According to r²SCAN+rVV10 shifted to the HSE06 gap, C₄H₆MnN₆O₃ [P2₁/c, monoclinic] has an optical absorption edge at 1 μm⁻¹ (direct transitions only) of 5.23 eV, a computed optical absorption onset relative to E_g of 0.37 eV, an optical absorption edge at 10 μm⁻¹ (direct transitions only) of 5.45 eV, an α at 589 nm (direct transitions only) of 0.00 per μm and an ideal solar conversion efficiency of a 0.5 micron thick PV cell without phonon-assisted absorption of 0.0 %.